Calculated properties

DFT (r2SCAN) gives monoclinic Eu₂(CN₂)Cl₂ in C2/m (at T = 600 K) a median mean free path of heat-carrying phonons of 14 nm, a median speed of heat-carrying phonons of 1.9 km/s and a thermal-conductivity-weighted median phonon lifetime of 6.5 ps.

DFT (r2SCAN) predicts that monoclinic KNd₂NbO₆ in C2/m (at T = 300 K) has a median mean free path of heat-carrying phonons of 39 nm, a median speed of heat-carrying phonons of 2.8 km/s and a thermal-conductivity-weighted median phonon lifetime of 12 ps.

DFT (r2SCAN) predicts that orthorhombic YF3 in Pnma (at 300 K) has a median mean free path of heat-carrying phonons of 11 nm, a median speed of heat-carrying phonons of 3.3 km/s and a thermal-conductivity-weighted median phonon lifetime of 3.4 ps.

r2SCAN+rVV10 predicts that BaCa2SbP in P4mm (at 600 K) has a median mean free path of heat-carrying phonons of 8.3 nm, a median speed of heat-carrying phonons of 1.9 km/s and a thermal-conductivity-weighted median phonon lifetime of 4.4 ps.

r2SCAN+rVV10 predicts that monoclinic Sn₂P₂Se₆ in P2₁/c (at T = 300 K) has a median mean free path of heat-carrying phonons of 15 nm, a median speed of heat-carrying phonons of 1.7 km/s and a thermal-conductivity-weighted median phonon lifetime of 7.7 ps.

r2SCAN+rVV10 predicts that Cu3NbTe2Se2 in Cmm2 (at 600 K) has a median mean free path of heat-carrying phonons of 41 nm, a median speed of heat-carrying phonons of 1.9 km/s and a thermal-conductivity-weighted median phonon lifetime of 19 ps.

DFT (r2SCAN) predicts that trigonal BaNbSbO₆ in P3̄1c (at T = 300 K) has a median mean free path of heat-carrying phonons of 15 nm, a median speed of heat-carrying phonons of 2.6 km/s and a thermal-conductivity-weighted median phonon lifetime of 6.4 ps.

r2SCAN+U predicts that triclinic PdCrF₆ in P1̄ (at T = 600 K) has a median mean free path of heat-carrying phonons of 11 nm, a median speed of heat-carrying phonons of 3.2 km/s and a thermal-conductivity-weighted median phonon lifetime of 3.2 ps.